{"compound": "CdPb4Te5", "space_group": "I4/mmm, no. 139", "method": "GFN1-xTB (tight binding)", "remark": "without LO-TO splitting", "maximum zone-center phonon frequency (no LO-TO splitting) [cm⁻¹]": 152}
{"compound": "Ag2As2BaCa", "space_group": "P-3m1, no. 164", "method": "hybrid DFT (HSE06)", "mean atomic volume [Å³/atom]": 25.0}
{"compound": "La2ScPt3Al4", "space_group": "P-4m2", "method": "DFT (r2SCAN)", "DOS(EF) [per eV per atom]": 0.66}
{"compound": "LiN3Si2", "space_group": "Cmc21, no. 36", "method": "DFT (r2SCAN)", "Fröhlich α (electrons)": 1.36, "stabilisation energy of the electron polaron [meV]": 152, "electron polaron effective mass [m_e]": 1.1, "dimensionless Fröhlich hole–phonon coupling constant": 2.63, "hole polaron binding energy [meV]": 298, "hole-polaron mass m_pol [m_e]": 5.4}